- Mg2As (space group #139): DFT (r2SCAN) electrons outside the atoms per formula unit 0.56